With Stillinger-Weber (force field), we obtain for CdHgS2 (Cm) an E − E(Pna21 ordering) of 0.050 meV/atom.